RbCrSbCl6 (space group C2); r2SCAN+U+rVV10; energy above the hull (EAH): 91 meV per atom; mass per unit volume: 2.83 g cm⁻³; formation energy with SOC: -1.374 eV/atom
Na2SrOsO5 (space group Immm); r²SCAN; energy above the hull (EAH): 51 meV per atom; E_coh per atom: 4.79 eV/atom; mass per unit volume: 5.64 g cm⁻³; formation energy with SOC: -1.877 eV/atom